Computed values

* ZrGeTe in P4/nmm: MACE-MPA-0 (machine-learned potential) conventional cell volume (6 atoms) 129.7 Å³
* As$_4$CaLi$_2$Zr in No. 99: PBEsol cell volume 148.7 Å³, number of formula units Z 1
* CeCs$_2$F$_6$ in No. 225: r2SCAN conventional cell volume (36 atoms) 831.6 Å³, volume per atom 23.10 Å³
* orthorhombic magnesium germanium nitride in No. 33: PET-OMat-S+D3(BJ) (machine-learned potential) unit cell volume (Z = 4) 188.7 Å³
* CuMnO3F in C2/m: r2SCAN+U unit cell volume 229.0 Å³, number of atoms in the cell 24
* AgIn$_{12}$La$_4$ in No. 229: r2SCAN volume of the unit cell (34 atoms) 899.6 Å³, volume per atom 26.46 Å³
* Ge$_3$Si in No. 8: GFN1-xTB (tight binding) volume of the unit cell 189.9 Å³, number of formula units Z 2
* iron palladium (FePd) in No. 221: vdW-DF-cx (remark: not the ground state) cell volume (2 atoms) 27.12 Å³, volume per atom 13.56 Å³
* Al$_2$Br$_8$Pd in No. 12: r2SCAN+rVV10 volume of the conventional unit cell 684.2 Å³, number of formula units Z 2
* AsNbPV in No. 11: r2SCAN unit cell volume 128.9 Å³, number of formula units Z 2
* BaFScTe$_2$ in No. 123: PBEsol volume of the unit cell (5 atoms) 137.0 Å³, volume per atom 27.40 Å³
* Zr2Si2SO7 in Cm: r2SCAN cell volume 296.6 Å³, number of formula units Z 2, volume per atom 12.36 Å³
* Au$_2$ScZn in No. 225: HSE06 unit cell volume (16 atoms) 281.5 Å³
* AlB2N2P in I-4m2: LDA volume of the unit cell 109.6 Å³, number of formula units Z 2
* Hf$_3$PtRh$_2$ in No. 123: rev-vdW-DF2 volume of the conventional unit cell (Z = 1) 104.8 Å³, volume per atom 17.47 Å³
* calcium hexafluorotitanate (CaTiF$_6$) in No. 225: r2SCAN cell volume V (Z = 4) 563.1 Å³, volume per atom 17.60 Å³
* VSn2 in I4/mcm: r2SCAN volume of the unit cell (Z = 4) 251.2 Å³
* NdTe$_3$Ti in No. 63: r2SCAN+rVV10 unit cell volume 574.0 Å³, number of atoms in the cell 20
* FeHf$_9$Ru$_4$ in No. 194: PBE volume of the unit cell 525.0 Å³, number of formula units Z 2
* Pt2 S1 Se1 Te2 in Pm: r2SCAN unit cell volume (6 atoms) 137.6 Å³
* Pd$_3$Pt$_4$W$_2$ in No. 12: r2SCAN volume of the conventional unit cell 270.0 Å³, number of atoms in the cell 18
* Cd$_3$SSnTe$_3$ in No. 8: PET-OMAD-S (machine-learned potential) unit cell volume 935.7 Å³, number of atoms in the cell 32
* Ca$_4$N$_2$Se in No. 63: PBEsol unit cell volume (28 atoms) 538.4 Å³
* Cd3HgTe4 in R3m: r2SCAN volume of the unit cell (hexagonal axes) 849.5 Å³, number of atoms in the cell 24